Formula	Symmetry	Theory	Result
Cu$_{8}$MnTa$_{10}$F$_{60}$	I4/m	r2SCAN+U	cell volume 3858 Å³; number of atoms in the cell 158
BaTaO$_{3}$	Pm-3m	r2SCANh	cell volume 68.10 Å³; number of atoms in the cell 5
Pt$_{3}$Si$_{2}$	R-3m	r2SCAN+rVV10	cell volume (hexagonal axes, 30 atoms) 481.8 Å³
ScVCoB$_{6}$	Pmma	r2SCAN	cell volume 148.9 Å³; number of formula units Z 2
CaO$_{2}$	Immm	vdW-DF2	cell volume 81.54 Å³; number of formula units Z 2
CaAuP	P6$_{3}$/mmc	PBE	cell volume (6 atoms) 127.3 Å³; volume per atom 21.22 Å³
Cd$_{2}$Zn$_{2}$SeTe$_{3}$	P-4m2	Stillinger-Weber (force field)	cell volume (8 atoms) 236.3 Å³
Al$_{2}$Co	I4/mmm	PBEsol	cell volume 75.50 Å³; number of atoms in the cell 6
NbMoCo$_{4}$	F-43m	SevenNet-0 (machine-learned potential)	cell volume 299.5 Å³; number of formula units Z 4
MgYCu$_{2}$	Fm-3m	r2SCAN	cell volume (Z = 4) 289.8 Å³
CuO	P3$_{2}$21	PBEsol+D3(BJ)	cell volume 53.87 Å³; number of formula units Z 3
Ag$_{2}$HgSnS$_{2}$Se$_{2}$	Cm	TM	cell volume (Z = 4) 829.0 Å³; volume per atom 25.91 Å³